{"formula": "orthorhombic La2Ni2Rh", "sg": "Immm", "xc": "DFT (r2SCAN)", "nearest neighbours (Ni–Ni) [Å]": 2.41, "nearest neighbours (Ni–Rh) [Å]": 2.62, "nearest neighbours (La–Ni) [Å]": 2.87}
{"formula": "Rb3Ag2VBr9", "sg": "P-3m1", "xc": "r²SCAN+U+rVV10", "nearest neighbours (V–Br) [Å]": 2.55, "nearest neighbours (Ag–Br) [Å]": 2.66, "nearest neighbours (Rb–Br) [Å]": 3.73}
{"formula": "InGaMoO6", "sg": "P42nm", "xc": "DFT (r2SCAN)", "nearest neighbours (Mo–O) [Å]": 1.87, "nearest neighbours (Ga–O) [Å]": 1.97, "nearest neighbours (In–O) [Å]": 2.12}
{"formula": "cubic TiRuOsSi", "sg": "F-43m", "xc": "DFT (r2SCAN)", "nearest neighbours (Ru–Si) [Å]": 2.59, "nearest neighbours (Ti–Os) [Å]": 2.59, "nearest neighbours (Ti–Ru) [Å]": 2.59}
{"formula": "rhombohedral FeAuF6", "sg": "R-3", "xc": "r²SCAN+U", "nearest neighbours (Fe–F) [Å]": 1.93, "nearest neighbours (Au–F) [Å]": 2.11}
{"formula": "trigonal Sr6N3H2Cl", "sg": "P-3m1", "xc": "DFT (r2SCAN)", "nearest neighbours (Sr–N) [Å]": 2.59, "nearest neighbours (Sr–H) [Å]": 2.85, "nearest neighbours (Sr–Cl) [Å]": 3.12}
{"formula": "C15H16BrNO4", "sg": "P21", "xc": "r²SCAN+rVV10", "nearest neighbours (H–O) [Å]": 1.00, "nearest neighbours (C–H) [Å]": 1.08, "nearest neighbours (C–O) [Å]": 1.21, "nearest neighbours (C–N) [Å]": 1.37, "nearest neighbours (C–C) [Å]": 1.39, "nearest neighbours (C–Br) [Å]": 1.90}
{"formula": "orthorhombic TiPN3", "sg": "Amm2", "xc": "DFT (r2SCAN)", "nearest neighbours (P–N) [Å]": 1.60, "nearest neighbours (Ti–N) [Å]": 1.97}
{"formula": "PuCl2", "sg": "P-3m1", "xc": "r²SCAN+rVV10", "nearest neighbours (Pu–Cl) [Å]": 2.81}
{"formula": "BaMgZn3", "sg": "P42/mmc", "xc": "DFT (r2SCAN)", "nearest neighbours (Mg–Zn) [Å]": 2.71, "nearest neighbours (Zn–Zn) [Å]": 2.71, "nearest neighbours (Ba–Zn) [Å]": 3.51}
{"formula": "NiRh4", "sg": "I4/m", "xc": "DFT (r2SCAN)", "nearest neighbours (Rh–Rh) [Å]": 2.63, "nearest neighbours (Ni–Rh) [Å]": 2.64}
{"formula": "tetragonal Y2Pt2Ag", "sg": "P4/mbm", "xc": "DFT (r2SCAN)", "nearest neighbours (Y–Pt) [Å]": 2.84, "nearest neighbours (Pt–Ag) [Å]": 2.99}
{"formula": "tetragonal Sr2Pd4GaGe3", "sg": "P-4m2", "xc": "DFT (r2SCAN)", "nearest neighbours (Pd–Ge) [Å]": 2.53, "nearest neighbours (Pd–Ga) [Å]": 2.56, "nearest neighbours (Sr–Pd) [Å]": 3.33}
{"formula": "monoclinic CsK3Cu2P2", "sg": "Pm", "xc": "r²SCAN+rVV10", "nearest neighbours (Cu–P) [Å]": 2.22, "nearest neighbours (K–P) [Å]": 3.32, "nearest neighbours (K–Cu) [Å]": 3.39, "nearest neighbours (Cs–K) [Å]": 3.43}
{"formula": "triclinic CsSrCu2Cl6", "sg": "P-1", "xc": "r²SCAN+U+rVV10", "nearest neighbours (Cu–Cl) [Å]": 2.24, "nearest neighbours (Sr–Cl) [Å]": 2.87, "nearest neighbours (Cs–Cl) [Å]": 3.37}
{"formula": "orthorhombic Fr5NbS4Cl2", "sg": "Amm2", "xc": "r²SCAN+rVV10", "nearest neighbours (Nb–S) [Å]": 2.28, "nearest neighbours (Fr–S) [Å]": 3.45, "nearest neighbours (Fr–Cl) [Å]": 3.50}
{"formula": "orthorhombic Mg4InSn3", "sg": "Pmmm", "xc": "DFT (r2SCAN)", "nearest neighbours (Mg–In) [Å]": 3.15, "nearest neighbours (Mg–Sn) [Å]": 3.15}
{"formula": "monoclinic MgCr2Ge4O12", "sg": "C2", "xc": "r²SCAN+U", "nearest neighbours (Ge–O) [Å]": 1.71, "nearest neighbours (Cr–O) [Å]": 1.93, "nearest neighbours (Mg–O) [Å]": 2.13}
{"formula": "AgIn2S3Cl", "sg": "R-3m", "xc": "DFT (r2SCAN)", "nearest neighbours (Ag–S) [Å]": 2.48, "nearest neighbours (In–S) [Å]": 2.58, "nearest neighbours (In–Cl) [Å]": 2.78}
{"formula": "tetragonal LiAgMnI4", "sg": "I-4", "xc": "r²SCAN+U+rVV10", "nearest neighbours (Li–I) [Å]": 2.73, "nearest neighbours (Mn–I) [Å]": 2.73, "nearest neighbours (Ag–I) [Å]": 2.83}
{"formula": "GdRuGa3", "sg": "Pm-3m", "xc": "DFT (r2SCAN)", "nearest neighbours (Ru–Ga) [Å]": 2.66, "nearest neighbours (Gd–Ga) [Å]": 2.97}
{"formula": "La2Pt3InAl4", "sg": "P-4m2", "xc": "DFT (r2SCAN)", "nearest neighbours (Pt–Al) [Å]": 2.48, "nearest neighbours (In–Al) [Å]": 2.68, "nearest neighbours (La–Al) [Å]": 3.31}
{"formula": "tetragonal Ti3MoMn2", "sg": "P4/mmm", "xc": "DFT (r2SCAN)", "nearest neighbours (Ti–Mn) [Å]": 2.67, "nearest neighbours (Ti–Mo) [Å]": 2.70}
{"formula": "hexagonal Ti5ZnAl3", "sg": "P63/mcm", "xc": "DFT (r2SCAN)", "nearest neighbours (Ti–Al) [Å]": 2.64, "nearest neighbours (Ti–Ti) [Å]": 2.71, "nearest neighbours (Zn–Zn) [Å]": 2.71}